Computed values

r2SCAN meta-GGA gives CaSi2 [P63mc, hexagonal] a T_vis of a 10 nm film of 33 %, a spectral width of the hyperbolic regime of 0.00 eV and a mean imaginary dielectric constant ε₂ due to interband transitions at wavelengths of 800 to 2500 nm of 1.8.
r2SCAN meta-GGA gives trirutile VTa2O6 (remark: not the ground state) a magnetic moment of 0.33 μB/atom.
r²SCAN + SOC predicts that Zr3La4O12 [P-1, triclinic] has a spin splitting of the valence band of 0.00 meV, a coefficient α of the SOC-induced valence-band spin splitting of 0.00 eV Å, a conduction-band spin splitting of 0.00 meV and a SOC-induced spin-splitting parameter α (conduction band) of 0.00 eV Å.
r²SCAN+D4 gives BiAsO4(010) surface [P21/m, monoclinic] a surface energy γ of 0.53 J m⁻².